Calculated properties

AgCuSb2Se4 [C2/c, monoclinic] was studied in r2SCAN meta-GGA, where its unit cell volume (32 atoms) equals 820.2 Å³.
Mo2P3 [P63/mmc, hexagonal] was studied in r2SCAN meta-GGA, where its unit cell volume equals 155.8 Å³, its number of formula units Z equals 2 and its volume per atom equals 15.58 Å³.
Sc2Mn2Ni3Ru [Fmmm, orthorhombic] was studied in r2SCAN meta-GGA, where its unit cell volume (32 atoms) equals 454.5 Å³.
Within DFT (PBE), Ti4B2O3 [P-3m1, trigonal] is found to have a unit cell volume of 85.32 Å³, a number of atoms in the cell of 9 and a volume per atom of 9.480 Å³.
Within r²SCAN+rVV10, K4ZrTe3Se [Pnma, orthorhombic] is found to have a unit cell volume (Z = 4) of 1435 Å³.
ScZr4Al [Cmmm, orthorhombic] was studied in r2SCAN meta-GGA, where its unit cell volume equals 263.9 Å³ and its number of atoms in the cell equals 12.
Within DFT (PBEsol), Au2CuSn [P-6m2, hexagonal] is found to have a unit cell volume (Z = 1) of 77.71 Å³ and a volume per atom of 19.43 Å³.
Within r2SCAN meta-GGA, Ba3Au2Ga2 [Immm, orthorhombic] is found to have a unit cell volume (14 atoms) of 443.9 Å³ and a volume per atom of 31.71 Å³.
InNa3O2 [Pmmm, orthorhombic] was studied in DFT-LDA, where its unit cell volume equals 96.98 Å³ and its number of formula units Z equals 1.
rock-salt TaN was studied in AM05, where its unit cell volume equals 83.57 Å³, its number of atoms in the cell equals 8 and its volume per atom equals 10.45 Å³.
Within r2SCAN meta-GGA, CdO [I4/mcm, tetragonal] is found to have a unit cell volume of 274.7 Å³ and a number of formula units Z of 8.
Ba4PtSn [C2/c, monoclinic] was studied in r2SCAN meta-GGA, where its unit cell volume (24 atoms) equals 1037 Å³ and its volume per atom equals 43.22 Å³.
Within r²SCAN+D3, AgIO3 [Pca21, orthorhombic] is found to have a unit cell volume (40 atoms) of 608.0 Å³.
Within DFT (PBEsol), TaRu4 [I4/m, tetragonal] is found to have a unit cell volume of 142.2 Å³ and a number of formula units Z of 2.
Within r2SCAN meta-GGA, 9R-Si [R-3m, rhombohedral] is found to have a unit cell volume (hexagonal axes, 18 atoms) of 362.9 Å³.
Within SevenNet-0 (machine-learned potential), LaAgCdSb2 [P3m1, trigonal] is found to have a unit cell volume of 145.1 Å³ and a number of atoms in the cell of 5.
Ba2YInO5 [Ima2] was studied in r2SCAN meta-GGA, where its unit cell volume equals 645.8 Å³, its number of atoms in the cell equals 36 and its volume per atom equals 17.94 Å³.
Cd2Zn4S2TeSe3 [Cm, monoclinic] was studied in HSE06 hybrid DFT, where its unit cell volume (24 atoms) equals 596.0 Å³.
Within HSE06 hybrid DFT, Nb2TaAu2 [Fmmm, orthorhombic] is found to have a unit cell volume (20 atoms) of 350.8 Å³.
Within r2SCAN meta-GGA, CrP4 [Cc, monoclinic] is found to have a unit cell volume of 628.0 Å³, a number of atoms in the cell of 40 and a volume per atom of 15.70 Å³.
Within MACE-MPA-0 (machine-learned potential), Nb3Fe2Pd [P4/mmm, tetragonal] is found to have a unit cell volume of 91.55 Å³, a number of formula units Z of 1 and a volume per atom of 15.26 Å³.
Mn4Co3Ni [P4/mmm, tetragonal] was studied in r2SCAN meta-GGA, where its unit cell volume equals 93.68 Å³ and its number of formula units Z equals 1.
InB5N6 [Cm] was studied in MACE-MPA-0 (machine-learned potential), where its unit cell volume equals 196.2 Å³ and its number of formula units Z equals 2.
Within HSE06 hybrid DFT, MnPbO3 [R-3, rhombohedral] (remark: doubtful: it relaxed to a cell whose proportions differ from the given one's by over 8%) is found to have a unit cell volume (hexagonal axes, 30 atoms) of 524.9 Å³.